Co5 Mn1 O12 (C2/m) / r2SCAN+U+rVV10 / elastic shear modulus: 45.9 GPa / Young's modulus of elasticity: 116 GPa / Poisson's ratio: 0.26 / ρ_calc: 5.02 g/cm³ / bulk modulus B: 45.5 GPa / universal anisotropy index (5G_V/G_R + K_V/K_R − 6): 11
Al8 As4 Bi6 Ga1 In1 (Pm) / TPSS / reflectance R at λ = 589 nm: 41.44 % / refractive index n (λ = 589 nm): 4.191 / optical constant k at λ = 589 nm: 1.297 / refractive index n (λ = 193 nm): 0.871 / optical constant k at λ = 193 nm: 2.232
tetragonal ErPO4 / DFT (r2SCAN) / electron occupation of the 5d subshell per erbium atom: 1.2 / normalized first moment of the occupied Er 5d projected density of states about the VBM: -3.45 eV / electron occupation of the 3p subshell per phosphorus atom: 1.0 / normalized first moment of the occupied P 3p projected density of states about the VBM: -5.08 eV / electron occupation of the 2p subshell per oxygen atom: 5.0 / normalized first moment of the occupied O 2p projected density of states about the VBM: -2.64 eV
Rb2Zn3O4 (C2/c) / hybrid DFT (HSE06) / calculated minimum vertical gap between the valence and conduction bands: 3.14 eV / calculated fundamental gap including spin–orbit effects: 3.14 eV
Ba2 Nb4 O18 Ti3 (P2_1/c) / DFT (r2SCAN) / electron effective mass: 1.60 m_0
Zr6RhSb2 (P31m), neutral Rh interstitial, 27-atom cell, from the pure elements / DFT (PBEsol) / energy of formation: 1.53 eV
Sc2 Te3 (P2_1/m), at 600 K / r2SCAN+rVV10 / median free path of the heat carriers: 23 nm / median speed of heat-carrying phonons: 1.9 km s⁻¹ / κ-weighted median phonon relaxation time: 11 ps
Fe2 Ge1 P1 (P2_1/c) / DFT (r2SCAN) / density of states at the Fermi energy: 0.51 per eV per atom
Ag2 Hg1 S3 Se1 Si1 (Cm) / DFT (r2SCAN) / bulk modulus K: 54 GPa
Mn5 Pt1 Ti6(001) slab (Immm), outermost layer Ti2Mn2, subsurface Ti2Mn2 / DFT (r2SCAN) / work function φ: 4.48 eV
two-layer CuInP2Se6 / r2SCAN+rVV10 (remark: this method failed a lab check: work of separation) / work of separation: 0.292 J/m²
Ga1 Pt3 Sr4 (Pmm2) / DFT (r2SCAN) / E_f: -0.81 eV atom⁻¹
PtAuZn2 (Cmmm) / DFT (r2SCAN) / principal EFG component V_zz at the Zn site: -3.50 ×10²¹ V/m² / EFG asymmetry (Zn): 0.60 / magnitude of the Zn quadrupole coupling constant: 10.3 MHz / highest zero-field quadrupole resonance frequency of the Zn nuclei: 2.92 MHz
Ni1 Si4 Ta2 V1 (Pmm2), at 3 GPa / DFT (r2SCAN) / calculated bandgap energy: 0.00 eV
Ag1 Ga1 S2 (Pmn2_1) / DFT (r2SCAN) / dE_g/dP: 57.9 meV/GPa / calculated dE_g/d ln V: -3.34 eV / calculated direct-gap volume deformation potential a_V: -3.35 eV / bulk modulus B: 57.8 GPa [lab value: Ag1 Ga1 S2 (chalcopyrite, I-42d): bulk modulus 67 GPa]
Ca2 Mg1 Zn16 (R3m) / DFT (r2SCAN) / plasma frequency ω_p: 4.86 eV / v_F,rms: 6.89 ×10⁵ m/s / ρ_0λ product: 15.3 ×10⁻¹⁶ Ω m² / smallest principal plasma frequency: 4.70 eV / Drude plasma energy (maximum over directions): 4.94 eV / ρλ product along the best axis: 15.1 ×10⁻¹⁶ Ω m²